Simulation summary

[MACE-MPA-0 (machine-learned potential)] KCl: unit cell volume (8 atoms) = 261.7 Å³
[r2SCAN50] Li2CdSiSe4 in I-4, no. 82: unit cell volume (16 atoms) = 380.5 Å³
[r2SCAN meta-GGA] Ca2PdCuSb2 in P-6m2: unit-cell volume (6 atoms) = 145.6 Å³
[DFT-LDA] BaLa2Mn in R3m (remark: doubtful: it relaxed to a cell whose proportions differ from the given one's by over 8%): cell volume V (hexagonal axes, Z = 3) = 374.1 Å³